Formula & Symmetry & Functional & avg. Bader vol. (Li) [Å³] & avg. Bader vol. (In) [Å³] & avg. Bader vol. (N) [Å³] \\
\hline
Li$_3$InN$_2$ (lithium indium nitride) & #206 & r2SCAN & 3.1 & 16.2 & 19.4 \\